First-principles data

DFT (r2SCAN) predicts that tetragonal BiAg$_3$Te$_4$ in I4/mmm (keeping the In$_3$BiTe$_4$ lattice) has a lowest Γ-point phonon frequency excluding acoustic modes (imaginary reported as negative) of -66.67 cm⁻¹.

DFT-PBEsol predicts that tetragonal HgAg$_2$GeTe$_4$ in I$\bar{4}$ (biaxially strained by +0.75% in the (001) plane) has a lowest Γ-point phonon frequency excluding acoustic modes (imaginary reported as negative) of 23.03 cm⁻¹.

PET-OMat-S (machine-learned potential) gives cubic Ni$_7$Ge in Fm$\bar{3}$m (biaxially strained by +3.6% in the (001) plane) a lowest Γ-point phonon frequency excluding acoustic modes (imaginary reported as negative) of 80.86 cm⁻¹.

PET-OMat-S (machine-learned potential) gives HfSn2SiO8 in I-4m2 a lowest Γ-point phonon frequency excluding acoustic modes (imaginary reported as negative) of 78.61 cm⁻¹.

MACE-MPA-0 (machine-learned potential) gives tetragonal Ga$_2$LaMg in P4/mmm a lowest Γ-point phonon frequency excluding acoustic modes (imaginary reported as negative) of 45.14 cm⁻¹.

optB88-vdW gives cubic GaNiTa in F$\bar{4}$3m a lowest Γ-point phonon frequency excluding acoustic modes (imaginary reported as negative) of 193.8 cm⁻¹.

DFT-PBEsol predicts that orthorhombic Ni$_2$LaCaSi$_4$ in Amm2 has a lowest Γ-point phonon frequency excluding acoustic modes (imaginary reported as negative) of 120.0 cm⁻¹.

PET-OMat-S (machine-learned potential) gives AgAuGa2Se4 in I-4 a lowest Γ-point phonon frequency excluding acoustic modes (imaginary reported as negative) of 10.69 cm⁻¹.

hybrid DFT (HSE06) predicts that hexagonal Zn$_5$Au in P$\bar{6}$2m has a lowest Γ-point phonon frequency excluding acoustic modes (imaginary reported as negative) of 86.25 cm⁻¹.

SevenNet-0 (machine-learned potential) predicts that tetragonal ScSr$_2$O$_4$ in I4/mmm has a lowest Γ-point phonon frequency excluding acoustic modes (imaginary reported as negative) of 69.79 cm⁻¹.

DFT-PBEsol predicts that orthorhombic HgMg$_3$S$_3$Te in Pmm2 has a lowest Γ-point phonon frequency excluding acoustic modes (imaginary reported as negative) of 23.44 cm⁻¹.

WC gives monoclinic palladium diselenide in P2$_1$/c (remark: doubtful: the cell's symmetry or starting geometry may have kept it from a lower structure) a lowest Γ-point phonon frequency excluding acoustic modes (imaginary reported as negative) of 51.23 cm⁻¹.

DFT (r2SCAN) gives tetragonal potassium niobium oxide (ε_[001] = -1%, uniaxial) a lowest Γ-point phonon frequency excluding acoustic modes (imaginary reported as negative) of -143.9 cm⁻¹, a mean clamped-ion dielectric constant of 5.179, a static refractive index n(0) averaged over directions of 2.276 and a double refraction (n$_e$ − n$_o$) of -0.195. When unstrained KNbO3 (Amm2) is measured, the electronic permittivity is 4.69 and the refractive index is 2.33 (at 633 nm). When unstrained KNbO3 (orthorhombic, Amm2) is measured, the size of the birefringence is 0.1789 (single crystal, at 532 nm).

DFT-PBEsol predicts that orthorhombic Cu$_4$BaAs$_2$ in Cmmm (keeping the BaCu$_4$P$_2$ lattice) has a lowest Γ-point phonon frequency excluding acoustic modes (imaginary reported as negative) of 56.55 cm⁻¹.

DFT (r2SCAN) gives In2MnHgF6 in Fm-3m a lowest Γ-point phonon frequency excluding acoustic modes (imaginary reported as negative) of -88.10 cm⁻¹.

r²SCAN+D3(BJ) predicts that GaCl2I in C2/m has a lowest Γ-point phonon frequency excluding acoustic modes (imaginary reported as negative) of 36.17 cm⁻¹.